{"formula": "PtNb6Ta5", "sg": "Immm", "xc": "DFT (r2SCAN)", "spectral extent of optical hyperbolicity [eV]": 0.00, "mean interband ε″ (800–2500 nm)": 52}
{"formula": "InIrLa2C", "sg": "P4/mmm", "xc": "DFT (r2SCAN)", "spectral extent of optical hyperbolicity [eV]": 0.00, "mean interband ε″ (800–2500 nm)": 29}
{"formula": "SnPd2Sb", "sg": "P-6m2", "xc": "DFT (r2SCAN)", "spectral extent of optical hyperbolicity [eV]": 0.00, "mean interband ε″ (800–2500 nm)": 34}
{"formula": "Ni7AlP2", "sg": "I4/mmm", "xc": "DFT (r2SCAN)", "spectral extent of optical hyperbolicity [eV]": 0.00, "mean interband ε″ (800–2500 nm)": 41}
{"formula": "Sr2Pt4CuSn3", "sg": "P-4m2", "xc": "DFT (r2SCAN)", "spectral extent of optical hyperbolicity [eV]": 0.00, "mean interband ε″ (800–2500 nm)": 31}
{"formula": "Co2Fe5", "sg": "I4/mmm", "xc": "DFT (r2SCAN)", "spectral extent of optical hyperbolicity [eV]": 0.00, "mean interband ε″ (800–2500 nm)": 24}
{"formula": "LaGeSi", "sg": "Imma", "xc": "DFT (r2SCAN)", "spectral extent of optical hyperbolicity [eV]": 0.00, "mean interband ε″ (800–2500 nm)": 40}
{"formula": "CaLaInSn", "sg": "Pmmm", "xc": "DFT (r2SCAN)", "spectral extent of optical hyperbolicity [eV]": 0.00, "mean interband ε″ (800–2500 nm)": 29}
{"formula": "Ga2InMg", "sg": "P4/mmm", "xc": "DFT (r2SCAN)", "spectral extent of optical hyperbolicity [eV]": 0.00, "mean interband ε″ (800–2500 nm)": 76}
{"formula": "Al3CuPt4Sr2", "sg": "P-4m2", "xc": "DFT (r2SCAN)", "spectral extent of optical hyperbolicity [eV]": 0.00, "mean interband ε″ (800–2500 nm)": 39}
{"formula": "InRhPt2", "sg": "I4/mmm", "xc": "DFT (r2SCAN)", "spectral extent of optical hyperbolicity [eV]": 0.00, "mean interband ε″ (800–2500 nm)": 35}
{"formula": "In2Au3Ba8", "sg": "Cmmm", "xc": "DFT (r2SCAN)", "spectral extent of optical hyperbolicity [eV]": 0.00, "mean interband ε″ (800–2500 nm)": 23}
{"formula": "BiRh3Mg3", "sg": "R-3m", "xc": "DFT (r2SCAN)", "spectral extent of optical hyperbolicity [eV]": 0.00, "mean interband ε″ (800–2500 nm)": 32}
{"formula": "Rh4Ir2Pd", "sg": "R-3m", "xc": "DFT (r2SCAN)", "spectral extent of optical hyperbolicity [eV]": 0.00, "mean interband ε″ (800–2500 nm)": 87}
{"formula": "HfPt2Ag", "sg": "I4/mmm", "xc": "DFT (r2SCAN)", "spectral extent of optical hyperbolicity [eV]": 0.29, "mean interband ε″ (800–2500 nm)": 10}
{"formula": "Al4InAg3La2", "sg": "P-4m2", "xc": "DFT (r2SCAN)", "spectral extent of optical hyperbolicity [eV]": 0.00, "mean interband ε″ (800–2500 nm)": 25}
{"formula": "IrNbTi3", "sg": "P-1", "xc": "DFT (r2SCAN)", "spectral extent of optical hyperbolicity [eV]": 0.00, "mean interband ε″ (800–2500 nm)": 52}
{"formula": "Al16Pt9La2", "sg": "Immm", "xc": "DFT (r2SCAN)", "spectral extent of optical hyperbolicity [eV]": 0.00, "mean interband ε″ (800–2500 nm)": 33}
{"formula": "Ti2AgAu", "sg": "P4mm", "xc": "DFT (r2SCAN)", "spectral extent of optical hyperbolicity [eV]": 0.00, "mean interband ε″ (800–2500 nm)": 27}
{"formula": "MoTaTi", "sg": "Cm", "xc": "DFT (r2SCAN)", "spectral extent of optical hyperbolicity [eV]": 0.00, "mean interband ε″ (800–2500 nm)": 56}
{"formula": "In2AuTe", "sg": "R-3m", "xc": "r²SCAN+rVV10", "spectral extent of optical hyperbolicity [eV]": 0.00, "mean interband ε″ (800–2500 nm)": 44}
{"formula": "Au4Zn2Ga", "sg": "Cmcm", "xc": "DFT (r2SCAN)", "spectral extent of optical hyperbolicity [eV]": 0.00, "mean interband ε″ (800–2500 nm)": 32}
{"formula": "SrScPt2Zn2", "sg": "P-3m1", "xc": "DFT (r2SCAN)", "spectral extent of optical hyperbolicity [eV]": 0.03, "mean interband ε″ (800–2500 nm)": 20}
{"formula": "SrCa2Ga2", "sg": "P4/mbm", "xc": "DFT (r2SCAN)", "spectral extent of optical hyperbolicity [eV]": 0.00, "mean interband ε″ (800–2500 nm)": 23}